PET-MAD-S 1.6+D3(BJ) (machine-learned potential) gives AlSeCl (No. 156) a volume of the unit cell of 77.00 Å³ and a number of atoms in the cell of 3. DFT-PBEsol gives Hf4RhCd (No. 123) a unit cell volume (6 atoms) of 118.0 Å³. HSE06+D3 gives Hg2(SH)SCl (No. 11) a cell volume of 272.8 Å³ and a number of formula units Z of 2. revPBE0 predicts that InGa5As6 (No. 156) has a unit-cell volume of 289.7 Å³ and a number of formula units Z of 1. SCAN predicts that ZrAuZnSn (No. 47) has a volume of the unit cell of 74.31 Å³ and a number of atoms in the cell of 4. DFT-r2SCAN gives Pd2GaSb (No. 31) a volume of the conventional unit cell (8 atoms) of 142.8 Å³ and a volume per atom of 17.85 Å³. DFT-r2SCAN predicts that Sr2BC2N2(CN) (No. 5) has a cell volume V (18 atoms) of 278.1 Å³ and a volume per atom of 15.45 Å³. DFT-r2SCAN predicts that SrAuAs (Cmcm) has a cell volume V of 297.3 Å³, a number of formula units Z of 4 and a volume per atom of 24.78 Å³. DFT-PBEsol gives HfSnZr2O6S2 (No. 42) a conventional cell volume (Z = 4) of 693.8 Å³ and a volume per atom of 14.45 Å³. DFT-PBEsol predicts that YScAlN3 (No. 38) has a unit-cell volume of 281.6 Å³ and a number of atoms in the cell of 24. DFT-PBEsol gives KCNSe (No. 57) a unit-cell volume (Z = 4) of 353.4 Å³. r²SCAN+rVV10 predicts that Au2SiS4 (No. 23) has a unit cell volume (28 atoms) of 662.5 Å³.